According to r2SCAN meta-GGA, Ca2Rh3PdGe4 in #115 has a principal component of the electric field gradient at the calcium site of 1.09 ×10²¹ V/m², an asymmetry parameter of the electric field gradient at Ca of 0.21, a Ca quadrupolar coupling constant CQ (absolute value) of 1.07 MHz, a highest pure quadrupole resonance frequency of calcium of 0.229 MHz, a principal component of the electric field gradient at the palladium site of 4.65 ×10²¹ V/m² and an asymmetry parameter of the electric field gradient at Pd of 0.00. At the r²SCAN+rVV10 level, C16H16BrNO2 in #2 shows a principal component of the electric field gradient at the nitrogen site of -10.8 ×10²¹ V/m², an asymmetry parameter of the electric field gradient at N of 0.02, a N quadrupolar coupling constant CQ (absolute value) of 5.34 MHz, a highest pure quadrupole resonance frequency of nitrogen of 4.03 MHz, a principal component of the electric field gradient at the bromine site of 68.0 ×10²¹ V/m² and an asymmetry parameter of the electric field gradient at Br of 0.02. At the r2SCAN meta-GGA level, CsW2O2F9 in #13 shows a principal component of the electric field gradient at the cesium site of -2.93 ×10²¹ V/m², an asymmetry parameter of the electric field gradient at Cs of 0.02, a Cs quadrupolar coupling constant CQ (absolute value) of 0.243 MHz, a highest pure quadrupole resonance frequency of cesium of 0.052 MHz, a principal component of the electric field gradient at the tungsten site of 1.69 ×10²¹ V/m² and an asymmetry parameter of the electric field gradient at W of 0.74. According to r²SCAN+U, orthorhombic CaVO3 in Pnma has a principal component of the electric field gradient at the calcium site of -2.12 ×10²¹ V/m², an asymmetry parameter of the electric field gradient at Ca of 0.25, a Ca quadrupolar coupling constant CQ (absolute value) of 2.09 MHz, a highest pure quadrupole resonance frequency of calcium of 0.444 MHz, a principal component of the electric field gradient at the vanadium site of -4.01 ×10²¹ V/m² and an asymmetry parameter of the electric field gradient at V of 0.99.